First-principles data

| formula | symmetry | theory | result |
|---|---|---|---|
| Na3GaO3 | C2/m | DFT (PBE) | conventional cell volume 398.1 Å³; number of atoms in the cell 28 |
| Zr2Ta5 | I4/mmm | DFT (r2SCAN) | cell volume (14 atoms) 273.3 Å³ |
| trigonal InAl2As2Sb | P3m1 | DFT (r2SCAN) | unit cell volume 160.8 Å³; number of atoms in the cell 6 |
| orthorhombic Sr2Au2Sb | Immm | DFT (r2SCAN) | cell volume V 275.9 Å³; number of formula units Z 2 |
| orthorhombic GaTaO2 | Cmcm | DFT (r2SCAN) | conventional cell volume 942.7 Å³; number of formula units Z 16; volume per atom 14.73 Å³ |
| Co2HfSi2 | Fmmm | PET-OMat-S (machine-learned potential) | volume of the conventional unit cell (20 atoms) 267.1 Å³ |
| monoclinic Zn3TeS2 | Cc | DFT (r2SCAN) | unit-cell volume 534.7 Å³; number of atoms in the cell 24 |
| monoclinic LiAgNb2N3F3 | C2 | DFT (PBE) | cell volume V 268.8 Å³; number of atoms in the cell 20 |
| monoclinic Sr2Pt2In | C2/c | DFT (r2SCAN) | volume of the conventional unit cell (Z = 4) 503.8 Å³ |
| hexagonal Ca5(PO4)3 | P63/m | DFT (r2SCAN) | unit cell volume 530.4 Å³; number of formula units Z 2; volume per atom 13.26 Å³ |
| tetragonal TiNiPd2 | P4/mmm | vdW-DF2 | cell volume 60.71 Å³; number of atoms in the cell 4; volume per atom 15.18 Å³ |
| Ti4Si3Ge | P2/m | PET-MAD-S 1.6 (machine-learned potential) | volume of the conventional unit cell 118.8 Å³; number of formula units Z 1 |
| hexagonal MgAg3 | P63/mmc | DFT (r2SCAN) | cell volume V 139.6 Å³; number of formula units Z 2 |
| TiNb2RuN4 | Pmm2 | HISS | conventional cell volume (8 atoms) 84.35 Å³ |
| monoclinic Pb2ZrSnO6 | Cm | DFT (PBEsol) | unit cell volume 282.5 Å³; number of formula units Z 2 |
| monoclinic CaZrSe3 | P2/m | DFT (r2SCAN) | unit-cell volume 2244 Å³; number of formula units Z 16; volume per atom 28.05 Å³ |
| Ca2O2BrCl | C2/m | r2SCAN+D3(BJ) | unit-cell volume 489.2 Å³; number of formula units Z 4; volume per atom 20.38 Å³ |
| ZrTiSiGe | Pmm2 | PET-MAD-S 1.6 (machine-learned potential) | cell volume (8 atoms) 137.0 Å³; volume per atom 17.12 Å³ |
| rhombohedral SrCaS2 | R-3m | DFT (PBEsol) | conventional cell volume (hexagonal axes) 293.1 Å³; number of formula units Z 3 |
| NbPd8 | I4/mmm | PET-OMAD-S (machine-learned potential) | unit cell volume (Z = 2) 264.6 Å³ |
| hexagonal SrAg3Al2 | P6/mmm | hybrid DFT (HSE06) | volume of the conventional unit cell 126.1 Å³; number of formula units Z 1 |
| orthorhombic Mg4PdGa3 | Pmm2 | DFT (r2SCAN) | unit-cell volume 145.6 Å³; number of formula units Z 1 |
| trigonal Ca2Cu3 | P-3m1 | PET-MAD-S 1.6 (machine-learned potential) | conventional cell volume 119.6 Å³; number of atoms in the cell 5 |
| Sr6Sn2O | P-3m1 | DFT (PBEsol) | cell volume V 277.9 Å³; number of formula units Z 1 |